Computed values

compound	space group	case	method	remark	result
NaLi3CoTeO6	C2	-	r2SCAN+U	-	absolute value of the spin moment μ_S at the Co site (SOC included) 2.60 Bohr magnetons
Ge₂₉Te₆₁Se₁₀ glass	-	-	r2SCAN+rVV10	a learned potential made the glass	volumetric mass density 5.224 g/cm³; modulus of elasticity in tension 19.477 GPa; average coordination number Z 2.650; mean bond length 2.637 Å; formation energy per atom (E_form) 0.026 eV atom⁻¹
Mn₄TiZr	F4̄3m	-	r2SCAN meta-GGA	doubtful	magnetization M 0.76 μB/atom
GeMo₂Sn	R3̄m	-	DFT (PBEsol)	-	ΔH_f 0.77 eV atom⁻¹
BiOSbSr₄	I4mm	-	r2SCAN+rVV10	-	computed E_g^dir 1.41 eV; computed electronic band gap E_g with SOC included 0.93 eV
CuPS4	C2/c	-	r2SCAN+rVV10	-	elastic modulus c44 5.7 GPa; elastic modulus c55 22.5 GPa; elastic modulus c66 3.0 GPa; elastic modulus c15 41.1 GPa; elastic modulus c25 -0.5 GPa; elastic modulus c35 8.4 GPa
C₁₀H₁₁ClN₂O₂S	P1̄	-	r2SCAN+rVV10	-	energy offset between the first and second valence bands 0.15 eV
ScPt₃(100)/BiOI(001) interface	-	-	r2SCAN+rVV10	-	shortest interatomic distance across the interface 2.63 Å
Al₂₅Hf₁₂.₅O₆₂.₅ glass	-	cobalt in an interstitial position, averaged over sites	HSE06 hybrid DFT	this method missed its lab check; a learned potential made the glass; often inside a band	E_vert(+2→+3) referenced to the valence band maximum -0.38 eV; unrelaxed charge transition level, energy below E_CBM, +2 → +3 in the +2 geometry 6.21 eV
P₂S₃Se₃Sn	R3	electron transport	r2SCAN + spin-orbit coupling	The undoped crystal's own electrons and holes change the coefficient by 10 μV/K or more up to 10¹⁸ per cm³ at 900 K, and the second set's often at heavier doping and lower temperature too. Those values hang on the gap, and on giving electrons and holes the same relaxation time. r2SCAN usually makes a gap too narrow. HSE06 gives these bands a gap of 1.51 eV	largest ratio of power factor to scattering time at 300 K 12 ×10¹⁰ W/(m K² s); largest ratio of power factor to scattering time at 600 K 23 ×10¹⁰ W/(m K² s); largest ratio of power factor to scattering time at 900 K 27 ×10¹⁰ W/(m K² s)
double perovskite O₆RuSr₂Tm	-	temp. 600 K	r2SCAN meta-GGA	-	Λ_median of heat-carrying phonons 9.2 nm; median v_g of heat-carrying phonons 2.7 km s⁻¹; median phonon scattering time for heat-carrying modes 3.2 ps
Heusler Ag₂InNd	-	-	r2SCAN meta-GGA	-	one-dimensional r.m.s. amplitude of vibration of neodymium atoms at 298 K 0.112 Å; one-dimensional r.m.s. amplitude of vibration of silver atoms at 298 K 0.143 Å; one-dimensional r.m.s. amplitude of vibration of indium atoms at 298 K 0.102 Å
AsGa₂N	P3m1	ε_biax = +1% in the (0001) plane	HISS	-	electronic DOS in a window of about ±0.2 eV centered on the Fermi energy 0.064 states/eV per atom; ΔE vs. the undeformed cell 2.404 meV/atom; avg. in-plane stress (+ = tension) 2.336 GPa
Na2GeMoN4	I-4	-	HSE06 hybrid DFT	-	computed VBM–CBM gap 2.84 eV
BiPd₅Sb	P4/mmm	-	r2SCAN meta-GGA	-	R at λ = 450 nm 49 %; R at λ = 550 nm 56 %; R at λ = 633 nm 61 %; R at λ = 650 nm 62 %
MgCdSi2P4	I-4	Co on Mg's site	r2SCAN with HSE06 band edges	-	zero-phonon line for hole capture in charge state -1 1.59 eV; relaxation energy for hole capture in charge state -1 0.20 eV; mean phonon energy ħω for hole capture at q = -1 33 meV; lower bound on the Huang–Rhys factor S for hole capture in charge state -1 6.2; classical barrier height E_b for nonradiative h⁺ capture at q = -1 2.39 eV; luminescence band maximum for radiative capture of a hole by the defect with charge -1 1.39 eV
Ca3Ti on amorphous Al2O3	-	-	r2SCAN meta-GGA	a learned potential made the glass	work function of the metal surface exposed by separating the interface 2.784 eV
YScGa	P-62m	-	r2SCAN meta-GGA	-	bulk resistivity times mean free path along the axis where the product is largest 51.9 ×10⁻¹⁶ Ω m²; spin polarization of the current 27 %
AsCu₂Sb	Amm2	-	HSE06 hybrid DFT	-	computed electronic band gap E_g with SOC included 0.00 eV
amorphous Ta95Ge5 oxide	-	-	r2SCAN+rVV10	a learned potential made the glass; this method failed its lab check; its conductivities tend to be low	thermal conductivity at 100 K from Allen-Feldman theory 0.349 W/m·K; thermal conductivity at 150 K from Allen-Feldman theory 0.462 W/m·K; thermal conductivity at 200 K from Allen-Feldman theory 0.542 W/m·K; thermal conductivity at 250 K from Allen-Feldman theory 0.600 W/m·K; thermal conductivity at 400 K from Allen-Feldman theory 0.702 W/m·K; thermal conductivity at 500 K from Allen-Feldman theory 0.738 W/m·K
CuRh₂V	P4/mmm	-	r2SCAN meta-GGA	-	bandwidth of hyperbolic dispersion 0.00 eV; average interband ε₂ between 800 and 2500 nm 56
GeNiSc	Pnma	-	r2SCAN meta-GGA	-	Sc-projected ⟨ω_ph⟩ 201 cm⁻¹; Ni-projected ⟨ω_ph⟩ 170 cm⁻¹; Ge-projected ⟨ω_ph⟩ 182 cm⁻¹
Zn3Ga2Si3N8	Cmm2	-	B3PW91	-	computed largest gap near E_F 2.042 eV; computed HOMO-LUMO energy gap ΔE_HL 2.042 eV
ludlockite As₁₀Fe₄O₂₂Pb	-	ε_biax = -0.5% in the (001) plane	rVV10	not the ground state	magnetization M 0.54 μB/atom